HSE06 with spin–orbit coupling run on Mg₄BaSi₃ in P4/mmm, #123 finished: Seebeck coefficient Sa of the undoped material at 300 K = 22 μV K⁻¹, Seebeck coefficient Sa of the undoped material at 600 K = 32 μV K⁻¹, Seebeck coefficient Sa of the undoped material at 900 K = 34 μV K⁻¹, Seebeck tensor component Scc at 300 K without doping = 78 μV K⁻¹, Seebeck tensor component Scc at 600 K without doping = 101 μV K⁻¹, Seebeck tensor component Scc at 900 K without doping = 98 μV K⁻¹
r2SCAN with spin–orbit coupling run on SnBeSb₂ in I4̄2d, #122 (remark: The undoped crystal's own electrons and holes change the coefficient by 10 μV/K or more up to 10¹⁹ per cm³ at 300 K, up to 10¹⁹ at 600 K and up to 10²⁰ at 900 K, and the second set's often at heavier doping and lower temperature too. Those values hang on the gap, and on giving electrons and holes the same relaxation time. r2SCAN usually makes a gap too narrow. HSE06 gives these bands a gap of 0.37 eV) finished: intrinsic S at 300 K = -6 μV K⁻¹, intrinsic S at 600 K = 4 μV K⁻¹, intrinsic S at 900 K = 7 μV K⁻¹
r2SCAN with spin–orbit coupling run on BaTe3 in P-421m (remark: The undoped crystal's own electrons and holes change the coefficient by 10 μV/K or more up to 10¹⁹ per cm³ at 900 K, and the second set's often at heavier doping and lower temperature too. Those values hang on the gap, and on giving electrons and holes the same relaxation time. r2SCAN usually makes a gap too narrow. HSE06 gives these bands a gap of 1.38 eV) finished: Seebeck coefficient Sa of the undoped material at 600 K = -308 μV K⁻¹, Seebeck coefficient Sa of the undoped material at 900 K = -175 μV K⁻¹, Seebeck tensor component Scc at 600 K without doping = -302 μV K⁻¹, Seebeck tensor component Scc at 900 K without doping = -320 μV K⁻¹
r2SCAN with spin–orbit coupling run on BaMg5Sb4 in P-3m1 (remark: The undoped crystal's own electrons and holes change the coefficient by 10 μV/K or more up to 10¹⁸ per cm³ at 600 K and up to 10¹⁹ at 900 K, and the second set's often at heavier doping and lower temperature too. Those values, of which some even have their sign reversed, hang on the gap, and on giving electrons and holes the same relaxation time. r2SCAN usually makes a gap too narrow. HSE06 gives these bands a gap of 0.65 eV) finished: Seebeck coefficient Sa of the undoped material at 300 K = -602 μV K⁻¹, Seebeck coefficient Sa of the undoped material at 600 K = -388 μV K⁻¹, Seebeck coefficient Sa of the undoped material at 900 K = -300 μV K⁻¹, Seebeck tensor component Scc at 300 K without doping = 664 μV K⁻¹, Seebeck tensor component Scc at 600 K without doping = 282 μV K⁻¹, Seebeck tensor component Scc at 900 K without doping = 144 μV K⁻¹
r2SCAN with spin–orbit coupling run on RuBiSe in P2₁/c, #14 (remark: The undoped crystal's own electrons and holes change the coefficient by 10 μV/K or more up to 10¹⁹ per cm³ at 600 K and up to 10²⁰ at 900 K, and the second set's often at heavier doping and lower temperature too. Those values, of which some even have their sign reversed, hang on the gap, and on giving electrons and holes the same relaxation time. r2SCAN usually makes a gap too narrow. HSE06 gives these bands a gap of 0.80 eV) finished: intrinsic S at 300 K = -8 μV K⁻¹, intrinsic S at 600 K = -110 μV K⁻¹, intrinsic S at 900 K = -144 μV K⁻¹
r2SCAN with spin–orbit coupling run on Al₂Sr₃Ge₂ in Immm, #71 (remark: The undoped crystal's own electrons and holes change the coefficient by 10 μV/K or more up to 10²¹ per cm³ at 300 K, up to 10²¹ at 600 K and up to 10²¹ at 900 K, and the second set's often at heavier doping and lower temperature too. Those values, of which some even have their sign reversed, hang on the overlap, and on giving electrons and holes the same relaxation time. r2SCAN can close a real gap. HSE06 gives these bands no gap) finished: Seebeck tensor component Scc at 600 K without doping = -22 μV K⁻¹, Seebeck tensor component Scc at 900 K without doping = -39 μV K⁻¹
r2SCAN with spin–orbit coupling run on ScH3 in Fm-3m (remark: The undoped crystal's own electrons and holes change the coefficient by 10 μV/K or more up to 10²¹ per cm³ at 300 K, up to 10²¹ at 600 K and up to 10²¹ at 900 K, and the second set's often at heavier doping and lower temperature too. Those values, of which some even have their sign reversed, hang on the overlap, and on giving electrons and holes the same relaxation time. r2SCAN can close a real gap. HSE06 gives these bands no gap) finished: intrinsic S at 300 K = -7 μV K⁻¹, intrinsic S at 600 K = -9 μV K⁻¹, intrinsic S at 900 K = -8 μV K⁻¹
r2SCAN with spin–orbit coupling run on NbCuO₃ in C2/m, #12 (remark: The undoped crystal's own electrons and holes change the coefficient by 10 μV/K or more up to 10¹⁹ per cm³ at 900 K, and the second set's often at heavier doping and lower temperature too. Those values, of which some even have their sign reversed, hang on the gap, and on giving electrons and holes the same relaxation time. r2SCAN usually makes a gap too narrow. HSE06 gives these bands a gap of 2.19 eV; The holes are so heavy that they may hop rather than move in bands, which the calculation assumes) finished: intrinsic S at 600 K = -668 μV K⁻¹, intrinsic S at 900 K = -428 μV K⁻¹
r2SCAN with spin–orbit coupling run on BiAg₂LaS₄ in P2/m, #10 (remark: The undoped crystal's own electrons and holes change the coefficient by 10 μV/K or more up to 10¹⁹ per cm³ at 900 K, and the second set's often at heavier doping and lower temperature too. Those values hang on the gap, and on giving electrons and holes the same relaxation time. r2SCAN usually makes a gap too narrow. HSE06 gives these bands a gap of 1.05 eV) finished: Seebeck coefficient S of the undoped material in its most conductive direction at 600 K = -204 μV K⁻¹, Seebeck coefficient S of the undoped material in its most conductive direction at 900 K = -164 μV K⁻¹, S (undoped, second-best conducting axis, 600 K) = 327 μV K⁻¹, S (undoped, second-best conducting axis, 900 K) = 237 μV K⁻¹, intrinsic Seebeck coefficient along the least conductive principal axis at 600 K = 351 μV K⁻¹, intrinsic Seebeck coefficient along the least conductive principal axis at 900 K = 246 μV K⁻¹
r2SCAN with spin–orbit coupling run on La₄N₂S₃ in C2/m, #12 finished: intrinsic S at 900 K = -394 μV K⁻¹
HSE06 with spin–orbit coupling run on Sr2GaGeP in P21/m finished: intrinsic S at 300 K = 231 μV K⁻¹, intrinsic S at 600 K = 126 μV K⁻¹, intrinsic S at 900 K = 90 μV K⁻¹
HSE06 with spin–orbit coupling run on AlTi4N3 in P63/mmc finished: intrinsic S at 600 K = -15 μV K⁻¹, intrinsic S at 900 K = -33 μV K⁻¹
r2SCAN with spin–orbit coupling run on BaSn in Cmcm (remark: The undoped crystal's own electrons and holes change the coefficient by 10 μV/K or more up to 10²⁰ per cm³ at 300 K, up to 10²⁰ at 600 K and up to 10²¹ at 900 K, and the second set's often at heavier doping and lower temperature too. Those values, of which some even have their sign reversed, hang on the overlap, and on giving electrons and holes the same relaxation time. r2SCAN can close a real gap. HSE06 gives these bands no gap) finished: Seebeck tensor component Scc at 300 K without doping = -3 μV K⁻¹, Seebeck tensor component Scc at 600 K without doping = -7 μV K⁻¹, Seebeck tensor component Scc at 900 K without doping = -19 μV K⁻¹
HSE06 with spin–orbit coupling run on In₃AgSb₂Te₂ in P4̄m2, #115 finished: intrinsic S at 300 K = -366 μV K⁻¹, intrinsic S at 600 K = -185 μV K⁻¹, intrinsic S at 900 K = -137 μV K⁻¹
r2SCAN with spin–orbit coupling run on WTe₂ in P6̄m2, #187 (remark: The undoped crystal's own electrons and holes change the coefficient by 10 μV/K or more up to 10¹⁹ per cm³ at 900 K, and the second set's often at heavier doping and lower temperature too. Those values hang on the gap, and on giving electrons and holes the same relaxation time. r2SCAN usually makes a gap too narrow. HSE06 gives these bands a gap of 0.97 eV) finished: intrinsic S at 600 K = -92 μV K⁻¹, intrinsic S at 900 K = -112 μV K⁻¹
HSE06 with spin–orbit coupling run on CuBiCaS₃ in P2₁/m, #11 finished: intrinsic S at 600 K = -271 μV K⁻¹, intrinsic S at 900 K = -149 μV K⁻¹